DFT results

RuW2Ta (Fm-3m, cubic), on the lattice of TaW2Ag
functional: PBEsol+DMFT
electronic specific-heat coefficient γ: 9.048 mJ/(mol K²)

B19 PtMo
functional: PBEsol+DMFT
electronic specific-heat coefficient γ: 4.222 mJ/(mol K²)

infinite-layer NiLaO2
functional: PBEsol+DMFT
electronic specific-heat coefficient γ: 30.760 mJ/(mol K²)

Sn4AuNi2 (R-3m, rhombohedral)
functional: PBEsol+DMFT
electronic specific-heat coefficient γ: 6.776 mJ/(mol K²)

V3S2 (I4/mmm, tetragonal), two-dimensional crystal, 2 layers
functional: PBEsol+DMFT
electronic specific-heat coefficient γ: 9.460 mJ/(mol K²)

MoAs (P-6m2), -3% uniaxial strain along [0001], other dimensions held
functional: PBEsol+DMFT
electronic specific-heat coefficient γ: 2.502 mJ/(mol K²)

Ni3Sb (P63/mmc)
functional: PBEsol+DMFT
electronic specific-heat coefficient γ: 11.936 mJ/(mol K²)

In2ZnNb (P4/mmm, tetragonal)
functional: PBEsol+DMFT
electronic specific-heat coefficient γ: 7.496 mJ/(mol K²)

FeY8Sb3Te4 (R-3m, rhombohedral)
functional: PBEsol+DMFT
electronic specific-heat coefficient γ: 26.14 mJ/(mol K²)

Al2TiMo (P4/mmm, tetragonal)
functional: PBEsol+DMFT
electronic specific-heat coefficient γ: 6.460 mJ/(mol K²)

Ta2Nb2Mn3Fe (Pmm2), 4 + 4 superlattice
functional: PBEsol+DMFT
electronic specific-heat coefficient γ: 20.248 mJ/(mol K²)

Sn2Al3CoZr3 (P-62m, hexagonal)
functional: PBEsol+DMFT
electronic specific-heat coefficient γ: 33.264 mJ/(mol K²)

Pt2Co (Immm, orthorhombic)
functional: PBEsol+DMFT
electronic specific-heat coefficient γ: 45.18 mJ/(mol K²)

Ag6Au2Ti (P-1, triclinic), on the lattice of MnAu2Ag6
functional: PBEsol+DMFT
electronic specific-heat coefficient γ: 13.248 mJ/(mol K²)

CuPdBr6 (C2/m, monoclinic)
functional: PBEsol+DMFT
electronic specific-heat coefficient γ: 12.104 mJ/(mol K²)

WMoSi4 (P4/nmm, tetragonal), +1% biaxial strain in the (001) plane
functional: PBEsol+DMFT
electronic specific-heat coefficient γ: 0.924 mJ/(mol K²)